Simulation summary

We ran DFT-LDA on Zn₂Sn₂Se₃Te (P4/mmm, no. 123) and found that its volume of the conventional unit cell is 183.6 Å³, its number of formula units Z is 1 and its volume per atom is 22.95 Å³.

We ran r2SCAN+rVV10 on GaCuHf₂Sb₂ (P-4m2, no. 115) and found that its cell volume is 122.9 Å³, its number of formula units Z is 1 and its volume per atom is 20.49 Å³.

When InCu₂BiTe₄ (C2/m, no. 12) is calculated with r2SCAN+rVV10, the volume of the unit cell (Z = 8) is 1890 Å³ and the volume per atom is 29.53 Å³.

We ran r2SCAN+rVV10 on Fe2NiB2 (P2/m) and found that its unit-cell volume is 43.69 Å³, its number of formula units Z is 1 and its volume per atom is 8.739 Å³.

When Zr3TiO8 (P1) is calculated with r2SCAN meta-GGA, the unit-cell volume is 137.4 Å³, the number of formula units Z is 1 and the volume per atom is 11.45 Å³.

We ran DFT (PBEsol) on Zn₂SSe (R-3m, no. 166) and found that its volume of the conventional unit cell (hexagonal axes) is 204.2 Å³, its number of formula units Z is 3 and its volume per atom is 17.01 Å³.

When Zn₄SSeTe₂ (P4/mmm, no. 123) is calculated with SevenNet-l3i5 (machine-learned potential), the unit cell volume is 170.8 Å³, the number of atoms in the cell is 8 and the volume per atom is 21.35 Å³.

When NbIrGa5 (P4/mmm) is calculated with r2SCAN meta-GGA, the cell volume (7 atoms) is 114.4 Å³.

We ran DFT-LDA on MnS (R-3m, no. 166) and found that its conventional cell volume (hexagonal axes, Z = 3) is 91.97 Å³ and its volume per atom is 15.33 Å³.

When TiZn₂GeO₆ (R3, no. 146) is calculated with r2SCAN meta-GGA, the cell volume (hexagonal axes, 30 atoms) is 295.4 Å³.

We ran BEEF-vdW on orpiment (As₂S₃) (P2₁/c, no. 14) and found that its cell volume V (Z = 4) is 578.6 Å³ and its volume per atom is 28.93 Å³.

We ran r2SCAN meta-GGA on Fe2NiPt6 (Fmmm) and found that its cell volume (36 atoms) is 511.9 Å³.